- ordered Mg$_{0.75}$Cd$_{0.25}$PtIn in P$\bar{4}$3m, no. 215: PBEsol volume of the conventional unit cell 251.4 Å³, number of atoms in the cell 12
- In$_{2}$AlTi$_{6}$N$_{3}$ in C2/m, no. 12: PBEsol volume of the conventional unit cell 328.2 Å³, number of formula units Z 2, volume per atom 13.68 Å³
- ordered W$_{0.2}$Mo$_{0.8}$ in R$\bar{3}$m, no. 166: HSE06 volume of the conventional unit cell (hexagonal axes) 232.5 Å³, number of atoms in the cell 15, volume per atom 15.50 Å³
- As1 Lu1 Pt5 in P4/mmm: r2SCAN volume of the conventional unit cell (7 atoms) 117.3 Å³, volume per atom 16.75 Å³
- FeMnNbSc in P4/nmm, no. 129: MACE-MPA-0 (machine-learned potential) volume of the conventional unit cell (Z = 2) 120.7 Å³
- In$_{5}$RhY in P4/mmm, no. 123: r2SCAN volume of the conventional unit cell (Z = 1) 159.6 Å³
- MgCo2BiO6 in R3: PBEsol volume of the conventional unit cell (hexagonal axes) 298.9 Å³, number of atoms in the cell 30
- Ag$_{2}$CuMg$_{3}$ in P4/mmm, no. 123: PET-MAD-S 1.6 (machine-learned potential) volume of the conventional unit cell 102.2 Å³, number of atoms in the cell 6
- C6H8N2O in P21/c: r2SCAN+rVV10 volume of the conventional unit cell 594.3 Å³, number of formula units Z 4
- CaCu4Al8 in I4/mmm: PBEsol volume of the conventional unit cell (26 atoms) 391.6 Å³
- Zn$_{14}$Ag$_{3}$Ca$_{2}$ in R3m, no. 160: r2SCAN volume of the conventional unit cell (hexagonal axes) 935.9 Å³, number of atoms in the cell 57, volume per atom 16.42 Å³
- InB$_{3}$N$_{4}$ in P$\bar{6}$m2, no. 187: LDA volume of the conventional unit cell (Z = 1) 92.15 Å³
- MoZrN$_{2}$ in P$\bar{3}$m1, no. 164: SevenNet-0 (machine-learned potential) volume of the conventional unit cell (4 atoms) 43.86 Å³
- TbFe4Al8 in I4/mmm: r2SCAN volume of the conventional unit cell (26 atoms) 380.1 Å³, volume per atom 14.62 Å³
- SnIn$_{2}$Ag in Cm, no. 8: BEEF-vdW volume of the conventional unit cell 207.7 Å³, number of atoms in the cell 8, volume per atom 25.96 Å³
- 1:2 ordered perovskite barium nickel niobate: r2SCAN volume of the conventional unit cell 203.2 Å³, number of atoms in the cell 15
- Nb$_{2}$HfO$_{6}$ in C222, no. 21: PBE volume of the conventional unit cell (18 atoms) 428.3 Å³
- ordered Sc$_{0.2}$Ga$_{0.2}$Al$_{0.6}$N in Imm2, no. 44: r2SCAN volume of the conventional unit cell (20 atoms) 227.2 Å³, volume per atom 11.36 Å³
- Bi$_{2}$GeTe$_{4}$ in R3m, no. 160: r2SCAN+rVV10 volume of the conventional unit cell (hexagonal axes, Z = 3) 694.5 Å³, volume per atom 33.07 Å³
- Mn2CoRu3Sn2 in Fmmm: r2SCAN volume of the conventional unit cell 472.4 Å³, number of atoms in the cell 32, volume per atom 14.76 Å³
- ordered BeS$_{0.2}$Te$_{0.8}$ in Imm2, no. 44: r2SCAN volume of the conventional unit cell (20 atoms) 418.0 Å³, volume per atom 20.90 Å³
- Bi$_{3}$Pd$_{12}$Ca in P4/mmm, no. 123: r2SCAN volume of the conventional unit cell (Z = 1) 274.9 Å³, volume per atom 17.18 Å³
- Cd5HgSTe5 in P1: Stillinger-Weber (force field) volume of the conventional unit cell (12 atoms) 387.2 Å³
- Pd$_{2}$Ca$_{2}$Ge in Fdd2, no. 43: PBEsol volume of the conventional unit cell 840.4 Å³, number of formula units Z 8
- InPt$_{2}$Ti in Fm$\bar{3}$m, no. 225: PBEsol volume of the conventional unit cell (16 atoms) 262.2 Å³
- W$_{2}$EuCsO$_{8}$ in C2/c, no. 15: r2SCAN volume of the conventional unit cell (Z = 4) 677.3 Å³
- neodymium metaphosphate in C222$_{1}$, no. 20: r2SCAN volume of the conventional unit cell 702.0 Å³, number of atoms in the cell 52
- Li2PtSn in F-43m: PBE volume of the conventional unit cell (Z = 4) 256.8 Å³, volume per atom 16.05 Å³
- Li$_{6}$NBr$_{3}$ in Fm$\bar{3}$m, no. 225: PBE volume of the conventional unit cell 731.4 Å³, number of atoms in the cell 40, volume per atom 18.28 Å³
- Heusler AlVFe$_{2}$: PBE volume of the conventional unit cell 185.4 Å³, number of atoms in the cell 16
- Pd$_{2}$Pt$_{2}$Co in I4/mmm, no. 139: PBEsol volume of the conventional unit cell (Z = 2) 139.8 Å³, volume per atom 13.98 Å³
- TiNb5W2C4 in Pm: PET-OMat-S (machine-learned potential) volume of the conventional unit cell 164.1 Å³, number of atoms in the cell 12